MnGa2Cl8 (space group No. 7) / r2SCAN+U+rVV10 / net magnetic moment of the monolayer 5 μB per formula unit / layer thickness between outermost atomic planes 8.14 Å / interlayer distance in the bulk crystal 6.38 Å / shortest interatomic distance between layers 3.60 Å
HgAuSe (space group No. 12) / r2SCAN + spin-orbit coupling / valence-band spin splitting Δv 0.00 meV / valence-band spin-splitting constant 0.00 eV Å / conduction band spin-splitting energy 0.00 meV / spin-splitting parameter α of the conduction band 0.00 eV Å
Au5GeBi (space group P4/mmm) / r2SCAN meta-GGA / shear modulus G 9.0 GPa / Young's modulus 26.3 GPa / Poisson's ratio 0.46 / density 14.6 g/cm3 / B 101 GPa / universal anisotropic index 0.26
InSbSe2 (space group R-3m) / HSE06 + spin-orbit coupling / undoped Seebeck coefficient α at room temperature (scattering rate ∝ DOS) 28 uV/K / undoped Seebeck coefficient α at 600 K (scattering rate ∝ DOS) 19 uV/K / undoped Seebeck coefficient α at 900 K (scattering rate ∝ DOS) 15 uV/K
Y3ScZn4 (space group No. 166) / r2SCAN meta-GGA (remark: metallic, and in good metals electrons carry most of the heat) / bulk/shear modulus ratio 1.72 / longitudinal acoustic velocity 4.70 km/s / transverse wave speed cT 2.69 km/s / Debye sound velocity vD 2.99 km/s / Debye temperature 319 K / κ_min 0.72 W m⁻¹ K⁻¹
Mn2CrSi (space group No. 225) / r2SCAN meta-GGA / Js 0.84 T / spin polarisation at the Fermi level -58 %
TiRuFeAl (space group No. 216) / DFT (PBEsol) / mean density of states in a window of roughly ±0.4 eV centred on EF 0.948 states/eV per atom / near-EF spin polarization -42.34 % / largest on-site spin moment 0.799 Bohr magnetons
Ba2NiPd (space group No. 160) / r2SCAN+rVV10 / closest Ni–Pd contact distance 2.52 Å / closest Ba–Ni contact distance 3.25 Å / closest Ba–Pd contact distance 3.25 Å